[r2SCAN] AgVCl6 (space group R-3): chlorine electric field gradient (Vzz) = 12.3 ×10²¹ V/m², Cl-site field-gradient asymmetry parameter = 0.32, magnitude of CQ(Cl) = 24.4 MHz, highest-frequency Cl NQR line = 12.4 MHz
[r2SCAN+rVV10] rhombohedral Ge3I8Sn (space group R-3m): tin electric field gradient (Vzz) = 0.96 ×10²¹ V/m², Sn-site field-gradient asymmetry parameter = 0.00, germanium electric field gradient (Vzz) = 0.38 ×10²¹ V/m², Ge-site field-gradient asymmetry parameter = 0.48, magnitude of CQ(Ge) = 1.81 MHz, highest-frequency Ge NQR line = 0.297 MHz
[r2SCAN] monoclinic Ag4Ca3Mg2 (space group C2/m): magnesium electric field gradient (Vzz) = 2.05 ×10²¹ V/m², Mg-site field-gradient asymmetry parameter = 0.02, magnitude of CQ(Mg) = 9.88 MHz, highest-frequency Mg NQR line = 2.96 MHz
[r2SCAN] YAuSi (space group P63/mmc): yttrium electric field gradient (Vzz) = -0.39 ×10²¹ V/m², Y-site field-gradient asymmetry parameter = 0.00, Si-site field-gradient asymmetry parameter = 0.00
[r2SCAN] rhombohedral Cu9La2Y (space group R-3m): lanthanum electric field gradient (Vzz) = -8.01 ×10²¹ V/m², La-site field-gradient asymmetry parameter = 0.00, magnitude of CQ(La) = 39.9 MHz, highest-frequency La NQR line = 8.55 MHz, yttrium electric field gradient (Vzz) = 7.83 ×10²¹ V/m², Y-site field-gradient asymmetry parameter = 0.00
[r2SCAN+rVV10] orthorhombic Cs2LiNaSe2 (space group Ibam): selenium electric field gradient (Vzz) = 1.39 ×10²¹ V/m², Se-site field-gradient asymmetry parameter = 0.41
[r2SCAN] trigonal IrNi2Zn6 (space group P-3m1): nickel electric field gradient (Vzz) = 0.49 ×10²¹ V/m², Ni-site field-gradient asymmetry parameter = 0.00, magnitude of CQ(Ni) = 1.92 MHz, highest-frequency Ni NQR line = 0.959 MHz
[r2SCAN] triclinic GeS5TaTl (space group P-1): thallium electric field gradient (Vzz) = -3.61 ×10²¹ V/m², Tl-site field-gradient asymmetry parameter = 0.73, germanium electric field gradient (Vzz) = 4.99 ×10²¹ V/m², Ge-site field-gradient asymmetry parameter = 0.54, magnitude of CQ(Ge) = 23.6 MHz, highest-frequency Ge NQR line = 3.84 MHz
[r2SCAN] tetragonal iron diantimonide (space group I4/mcm): iron electric field gradient (Vzz) = -1.08 ×10²¹ V/m², Fe-site field-gradient asymmetry parameter = 0.00, antimony electric field gradient (Vzz) = -8.84 ×10²¹ V/m², Sb-site field-gradient asymmetry parameter = 0.15, magnitude of CQ(Sb) = 116 MHz, highest-frequency Sb NQR line = 34.7 MHz
[r2SCAN+U] tetragonal NaCu2CmF8 (space group I422): sodium electric field gradient (Vzz) = 0.22 ×10²¹ V/m², Na-site field-gradient asymmetry parameter = 0.00, magnitude of CQ(Na) = 0.545 MHz, highest-frequency Na NQR line = 0.273 MHz, copper electric field gradient (Vzz) = -16.0 ×10²¹ V/m², Cu-site field-gradient asymmetry parameter = 0.04
[r2SCAN] orthorhombic AgGa6Mg (space group Cmmm): magnesium electric field gradient (Vzz) = 0.39 ×10²¹ V/m², Mg-site field-gradient asymmetry parameter = 0.37, magnitude of CQ(Mg) = 1.90 MHz, highest-frequency Mg NQR line = 0.556 MHz, silver electric field gradient (Vzz) = 3.91 ×10²¹ V/m², Ag-site field-gradient asymmetry parameter = 0.79
[r2SCAN] tetragonal NiPt4Sn3Sr2 (space group P-4m2): strontium electric field gradient (Vzz) = 0.97 ×10²¹ V/m², Sr-site field-gradient asymmetry parameter = 0.39, magnitude of CQ(Sr) = 7.15 MHz, highest-frequency Sr NQR line = 1.18 MHz
[r2SCAN] Sr2Au3Sn5 (space group Ibam): strontium electric field gradient (Vzz) = 2.06 ×10²¹ V/m², Sr-site field-gradient asymmetry parameter = 0.41, magnitude of CQ(Sr) = 15.2 MHz, highest-frequency Sr NQR line = 2.49 MHz
[r2SCAN+rVV10] trigonal Cl6InPbTl (space group P312): thallium electric field gradient (Vzz) = 0.11 ×10²¹ V/m², Tl-site field-gradient asymmetry parameter = 0.00, lead electric field gradient (Vzz) = 7.59 ×10²¹ V/m², Pb-site field-gradient asymmetry parameter = 0.00, indium electric field gradient (Vzz) = -0.174 ×10²¹ V/m², In-site field-gradient asymmetry parameter = 0.00
[r2SCAN] monoclinic AcGeO4Rb (space group P2_1/m): germanium electric field gradient (Vzz) = -4.93 ×10²¹ V/m², Ge-site field-gradient asymmetry parameter = 0.06, magnitude of CQ(Ge) = 23.4 MHz, highest-frequency Ge NQR line = 3.90 MHz
[r2SCAN] tetragonal Ni15RhZn4 (space group P4/mmm): rhodium electric field gradient (Vzz) = -1.25 ×10²¹ V/m², Rh-site field-gradient asymmetry parameter = 0.00